First-principles data

compound; space group; theory; result
cubic Ti7TaC8; #225; DFT-r2SCAN; "energy above hull (E_hull) 0.0 meV per atom; cohesive energy Ec 7.33 eV per atom; N(EF) 0.17 per eV per atom; bare linear specific-heat coefficient γb 6.2 mJ/(mol K²); density ρ 6.19 g cm⁻³; ΔEf with SOC -0.979 eV per atom"
orthorhombic CaLaCo2; #38; DFT-r2SCAN; "energy above hull (E_hull) 154 meV per atom; cohesive energy Ec 3.75 eV per atom; N(EF) 0.47 per eV per atom; bare linear specific-heat coefficient γb 4.44 mJ/(mol K²); density ρ 5.25 g cm⁻³"